When La2Ni5Pt5 [No. 47] is calculated with r2SCAN meta-GGA, the PDOS(EF) of lanthanum 5d orbitals per eV per atom of La is 0.22, the PDOS(EF) of lanthanum 4f orbitals per eV per atom of La is 0.044, the PDOS(EF) of nickel 3d orbitals per eV per atom of Ni is 0.87 and the PDOS(EF) of platinum 5d orbitals per eV per atom of Pt is 0.37.

When migration of the Ca vacancy in Ca2Ti7O16 [No. 148] (ion charge: 2, path: the easiest) is calculated with r²SCAN on a learned potential's paths, the migration energy barrier is 1.21 eV.

We ran r²SCAN+U on CrSnSbO6 [No. 163] and found that its ∂Eg/∂p is 36.8 meV/GPa, its theoretical band-gap deformation potential dE_g/d ln V is -7.64 eV, its theoretical hydrostatic deformation potential of the lowest direct gap (dE/d ln V) is -7.78 eV, its volume scaling exponent of the magnetic moment is 0.12 and its hydrostatic bulk modulus is 208 GPa.

We ran r²SCAN+U on SrNi(SeO4)2 [No. 148] and found that its formation enthalpy is -1.42 eV per atom.

We ran r2SCAN meta-GGA on Sc3S4 [No. 176] (remark: the magnetic order is undecided) and found that its net spin moment is 0.04 μB/atom.

We ran DFT (PBEsol) on the (1 1 0) face of NbMnRuIr [No. 216] (4.4 Å thick) and found that its net spin moment is 0.93 μB/atom.

When Ti2Mn3Fe [P63/mmc] (double counting: fixed, bands: pbesol, kelvin: 600) is calculated with PBEsol+DMFT at 600 K with a fixed double counting, paramagnetic, the DMFT bandgap Eg in the PM phase is 0.0 eV, the effective mass enhancement from dynamical mean-field theory is 1.65, the γ per formula unit (DMFT) is 38.0 mJ/(mol K²), the maximum single-axis long-lived local moment of the paramagnetic phase from DMFT is 0.68 μB and the largest equal-time local moment along one axis in DMFT is 2.17 μB.

When Hf4WIn3 [P4/mmm] is calculated with r2SCAN meta-GGA, the ratio of absorption cross-section to particle volume for a small sphere suspended in water at wavelengths of 400 to 700 nm is 12 μm²/μm³ and the ratio of absorption cross-section to particle volume for a small sphere suspended in water at wavelengths of 700 to 1350 nm is 4.2 μm²/μm³.

We ran r2SCAN meta-GGA on CoSc7Cl12 [R-3] and found that its ratio of bulk modulus to shear modulus is 1.44, its longitudinal wave velocity is 4.42 km/s, its transverse sound velocity is 2.66 km/s, its mean acoustic wave velocity is 2.94 km/s, its T_Debye is 306 K and its minimum lattice thermal conductivity is 0.66 W/(m K).

We ran r2SCAN meta-GGA on TbMgCo4 [No. 216] (remark: 4f moments left out) and found that its volume scaling exponent of the magnetic moment is 0.90 and its hydrostatic bulk modulus is 121 GPa.

We ran r2SCAN meta-GGA on Pt8Au [No. 71] and found that its Im ε_inter at ħω = 0.5 eV is 120, its Im ε_inter at ħω = 0.75 eV is 69, its Im ε_inter at ħω = 1 eV is 49, its Im ε_inter at ħω = 1.25 eV is 37, its Im ε_inter at ħω = 1.5 eV is 29 and its Im ε_inter at ħω = 2 eV is 19.

When CsPTeSe3 [No. 12] is calculated with r²SCAN+rVV10, the mean atoms-in-molecules (AIM) basin volume for Cs is 36.9 Å3, the mean atoms-in-molecules (AIM) basin volume for P is 14.6 Å3, the mean atoms-in-molecules (AIM) basin volume for Te is 37.6 Å3 and the mean atoms-in-molecules (AIM) basin volume for Se is 34.0 Å3.